We ran HSE on CsLiTeBr₅Cl in P1 and found that its unit cell volume is 348.4 Å³, its number of formula units Z is 1 and its volume per atom is 38.71 Å³.